Calculated properties

Al2GaSc (#123), wavelength: 633, thickness: 10 by PBE, for the best-conducting or the mean polarisation → energy of the lowest plasmon for the best-conducting or the mean polarisation 14.52 eV